Simulation summary

When Li2CdMnF6 (space group #146) is calculated with r²SCAN+U, the energy gain from the polar distortion is 12.3 meV atom⁻¹ and the ferroelectric switching barrier is 36.8 meV atom⁻¹.
We ran r²SCAN+U on Ag3Mn4O8 (space group #10) and found that its mass density is 5.90 g/cc and its signed distance to the hull of all other phases (positive above) is 32 meV atom⁻¹.
We ran G0W0 with the Bethe-Salpeter equation (from r²SCAN) on RbGaBr4 (space group I41/a) and found that its calculated optical band gap (G0W0-BSE) is 5.01 eV, its lowest direct exciton energy (G0W0+BSE) is 5.01 eV and its calculated binding energy of the exciton associated with the optical gap is 1.12 eV.
When NaYCl4 (space group #13) is calculated with DFT (PBE), the shear modulus is 8 GPa and the E is 21 GPa.
When Sr(ClO2)2 (space group #38) is calculated with GW (G₀W₀@r²SCAN), the calculated band gap is 5.04 eV.
We ran DFT (PBE) on Sc2B3C9 (space group #6) and found that its total magnetic moment per atom is 0.00 μ_B/atom.
We ran r2SCAN meta-GGA on Tl2SnF6 (space group #164) and found that its mean atomic volume is 16.9 Å³ per atom.
When Mn4Al4C (space group #139) is calculated with DFT (PBE), the mean atomic volume is 12.2 Å³ per atom.